{"compound": "Ge5SSe3Te", "space_group": "R3m", "method": "DFT (PBEsol)", "remark": "doubtful: it relaxed to a cell whose proportions differ from the given one's by over 8%", "hole mass (harmonic mean over directions) [m_e]": 0.257, "shear modulus (Hill average) [GPa]": 31.55, "Young's modulus (Hill average) [GPa]": 77.76, "elastic constant C11 [GPa]": 116.1, "elastic constant C12 [GPa]": 26.03}
{"compound": "wurtz-stannite ZnCu₂SiS₄", "experimental value": "density 3.964 g/cm³ (orthorhombic, calculated from X-ray cell)", "method": "DFT (r2SCAN)", "density [g/cm³]": 4.04, "energy above competing phases [meV/atom]": -15, "cohesive energy [eV/atom]": 3.89}
{"compound": "TiBaF₆", "space_group": "Fm-3m", "method": "PET-MAD-S 1.6 (machine-learned potential)", "formation energy [eV per atom]": -3.92}
{"compound": "UNCl", "space_group": "P4/nmm", "system": "at 600 K", "method": "DFT (r2SCAN)", "median speed (heat carriers along the worst direction) [km/s]": 1.0, "median lifetime (heat carriers along the worst direction) [ps]": 7.7}
{"compound": "Nd₂SiO₅", "space_group": "P2₁/c", "method": "DFT (r2SCAN)", "electron Frohlich coupling": 3.27, "electron polaron binding [meV]": 210, "hole Frohlich coupling": 4.84, "hole polaron binding [meV]": 320, "mean longitudinal polar phonon [meV]": 61}
{"compound": "CeK₂Br₄F₂", "space_group": "C2/m", "method": "r2SCAN+rVV10 shifted to the HSE06 gap", "refractive index at long wavelengths": 1.82, "electronic permittivity": 3.32, "refractive index at 589 nm": 1.95, "birefringence at long wavelengths": 0.201, "birefringence at 589 nm": 0.311, "onset of direct absorption at 1 per μm [eV]": 2.46}
{"compound": "C₁₇H₁₂N₆O₃S₂", "space_group": "C2/c", "method": "r2SCAN+rVV10", "energy above hull [meV/atom]": 317, "cohesive energy [eV/atom]": 5.09, "density [g/cm³]": 1.60}
{"compound": "C₇H₁₀NO₅P", "space_group": "P-1", "method": "r2SCAN+rVV10", "energy above hull [meV/atom]": 163, "cohesive energy [eV/atom]": 4.81, "density [g/cm³]": 1.73}
{"compound": "CaFe5O7", "space_group": "Cmcm", "system": "(001) surface, ending in Fe over O, from the bulk band edges", "method": "r2SCAN+U", "surface ionization energy [eV]": 5.28}
{"compound": "V₂Cu₅O₁₀", "space_group": "P2₁/c", "method": "HSE06, on the structure from r2SCAN+U", "electronic permittivity": 4.59}
{"compound": "ordered Cd₀.₂Zn₀.₈S", "space_group": "P3m1", "system": "Znᵢ", "method": "r2SCAN with HSE06 band edges", "remark": "further charges may be stable", "zero phonon line (hole capture at charge +1) [eV]": 1.57, "relaxation energy (hole capture at charge +1) [eV]": 0.41, "emission peak if radiative (hole capture at charge +1) [eV]": 1.15, "emission width at 300 K (hole capture at charge +1) [eV]": 0.37}
{"compound": "YCo4Sn2Ge4", "space_group": "I-42m", "method": "DFT (r2SCAN)", "field gradient Vzz (Sn) [×10²¹ V/m²]": 26.1, "field gradient's asymmetry (Sn)": 0.00, "field gradient Vzz (Ge) [×10²¹ V/m²]": -15.6, "field gradient's asymmetry (Ge)": 0.27, "quadrupole coupling size (Ge) [MHz]": 74.1, "highest NQR line (Ge) [MHz]": 12.3}
{"compound": "AuScS2", "space_group": "R-3m", "method": "DFT (r2SCAN)", "energy above hull [meV/atom]": 24, "cohesive energy [eV/atom]": 4.73, "density [g/cm³]": 5.59, "formation energy with spin-orbit coupling [eV/atom]": -1.379}
{"compound": "Ga₃InSc₅", "space_group": "P6₃/mcm", "method": "DFT (r2SCAN)", "states at the Fermi level per eV per atom of its element (Sc 3d)": 1.01, "states at the Fermi level per eV per atom of its element (In 5s)": 0.053, "states at the Fermi level per eV per atom of its element (In 5p)": 0.15, "states at the Fermi level per eV per atom of its element (Ga 4s)": 0.014, "states at the Fermi level per eV per atom of its element (Ga 4p)": 0.26}
{"compound": "InLiRbBr₃", "space_group": "P2₁/m", "method": "hybrid DFT (HSE06)", "theoretical band gap [eV]": 3.74}
{"compound": "AuYCa₂", "space_group": "P4mm", "method": "DFT (r2SCAN)", "site moments (Y) [μB]": 0.05}
{"compound": "CaSnP₂O₈", "space_group": "C2/m", "system": "electron transport", "method": "r2SCAN + SOC", "Seebeck coefficient at 300 K (doping 1e+18 per cm³) [μV/K]": -446, "Seebeck coefficient at 300 K (doping 1e+19 per cm³) [μV/K]": -252, "Seebeck coefficient at 300 K (doping 1e+20 per cm³) [μV/K]": -93, "Seebeck coefficient at 300 K (doping 1e+21 per cm³) [μV/K]": -27}
{"compound": "HfSi2", "space_group": "C2/c", "system": "Sb substituting for Si (next to 4 Hf and 4 Si), 1 in 20", "method": "DFT (r2SCAN)", "lattice constant a [Å]": 3.688, "lattice constant b [Å]": 14.69, "lattice constant c [Å]": 3.661, "mean distance from the doped site to its 8 nearest neighbours [Å]": 2.795, "change in volume per atom [%]": 2.096}
{"compound": "ordered ScSe₀.₂₅S₀.₇₅", "space_group": "Pm-3m", "method": "DFT (r2SCAN)", "field gradient Vzz (Se) [×10²¹ V/m²]": 0.00, "field gradient Vzz (S) [×10²¹ V/m²]": 0.02}
{"compound": "AgMg₃Ca₂", "space_group": "P6₃/mmc", "method": "DFT (r2SCAN)", "interband ε2 (3 eV)": 3.8, "interband ε2 (5 eV)": 3.5}
{"compound": "HfOI₂", "space_group": "R3m", "method": "HSE06+D3", "onset of strong absorption (10 per μm) [eV]": 3.535, "reflectance at 589 nm [%]": 22.36, "refractive index at 589 nm": 2.786, "extinction coefficient at 589 nm": 0.140, "refractive index at 193 nm": 2.228, "extinction coefficient at 193 nm": 1.405}
{"compound": "ordered MgSn₀.₅Ge₀.₅N₂", "space_group": "Pmn2₁", "system": "at 300 K", "method": "DFT (r2SCAN)", "frequency below which heat is carried in 100 nm grains (50%) [cm-1]": 114, "frequency below which heat is carried in 100 nm grains (90%) [cm-1]": 293}
{"compound": "Ca₂SrSe₃", "space_group": "Immm", "method": "r2SCAN+rVV10", "shear modulus [GPa]": 34.5, "Young's modulus [GPa]": 84.4, "Poisson ratio": 0.22, "density [g/cm³]": 4.10, "hydrostatic bulk modulus [GPa]": 51.1, "universal anisotropy index": 0.47}
{"compound": "ScPd3", "space_group": "P63/mmc", "method": "DFT (r2SCAN)", "states at the Fermi level per eV per atom of its element (Sc 3d)": 0.35, "states at the Fermi level per eV per atom of its element (Pd 4d)": 0.11}
{"compound": "PdZnSr₃O₆", "space_group": "R-3c", "system": "V_{O}, in the growth that favours it most", "method": "r2SCAN with HSE06 band edges", "formation energy with Fermi level in mid gap [eV]": 1.58}
{"compound": "Pt₅Ca₂Si₃", "space_group": "Ibam", "method": "DFT (r2SCAN)", "permittivity at 633 nm (ε1)": -4.6, "permittivity at 633 nm (ε2)": 17}
{"compound": "TiCN₂", "space_group": "P2/c", "method": "DFT (r2SCAN)", "volume [Å³ per atom]": 10.1}
{"compound": "GePO₄F", "space_group": "Pnma", "system": "at 600 K", "method": "DFT (r2SCAN)", "frequency below which heat is carried (50%) [cm-1]": 87, "frequency below which heat is carried (90%) [cm-1]": 321}
{"compound": "V₂Ta₃CN₄", "space_group": "P3m1", "method": "SG4", "density of states within about 0.2 eV of the Fermi level [states/eV per atom]": 0.357}
{"compound": "InSc₄C₂As", "space_group": "P-6m2", "method": "DFT (r2SCAN)", "reflectance (450 nm) [%]": 42, "reflectance (550 nm) [%]": 49, "reflectance (633 nm) [%]": 53, "reflectance (650 nm) [%]": 53}
{"compound": "EuHAsO4", "space_group": "P2/c", "method": "DFT (r2SCAN)", "quadrupole coupling size (H) [MHz]": 0.030, "highest NQR line (H) [MHz]": 0.030, "field gradient Vzz (As) [×10²¹ V/m²]": -9.90, "field gradient's asymmetry (As)": 0.64, "quadrupole coupling size (As) [MHz]": 74.5, "highest NQR line (As) [MHz]": 39.7}
{"compound": "antiperovskite ZnCo₃C", "method": "DFT (r2SCAN)", "shear modulus [GPa]": 109, "Young's modulus [GPa]": 279}